According to DFT-r2SCAN, trigonal CdZnSeTe in P3m1 (biaxial ε∥ = -3%, (0001) plane) has a strain energy Es of 14.94 meV atom⁻¹ and an average in-plane stress (tensile positive) of -2.885 GPa.
According to DFT-r2SCAN, tetragonal Ti3PtN in I4/mcm has a wavelength of the reflectance dip of 510 nm and a reflectivity at the dip of 45 %.
At the DFT-r2SCAN level, the (101) surface of CaAu2 in Imma (ending in 2 Au over Ca) shows a surface energy of 1.0 J/m^2.
According to r2SCAN+rVV10, monoclinic Li3PuBr8 in C2/m has a net magnetization of 0.11 T and a spin polarisation P(EF) of 100 %.
At the r2SCAN+rVV10 level, Ba3Cu2Sb4 in C2/m shows a g(EF) of 0.009 per eV per atom.
According to SevenNet-0 (machine-learned potential), fluorite-type nickel disilicide has a formation enthalpy of -0.4 eV/atom. Experiment gives it a formation enthalpy of -94.5 kJ/mol (298 K).
At the DFT-r2SCAN level, tetragonal V5MnRu2 in I4/mmm shows a magnetic transition temperature (MFA) of 781 K, a Curie-Weiss temperature θCW of -1560 K and a bandwidth of spin-wave excitations of 608 meV.
At the HSE06 + SOC level, conduction electrons in CuAu-ordered Ga2SbAs shows a thermopower S with 1e+18 carriers/cm³ at 900 K of -324 uV/K, a thermopower S with 1e+19 carriers/cm³ at 900 K of -261 uV/K and a thermopower S with 1e+20 carriers/cm³ at 900 K of -127 uV/K.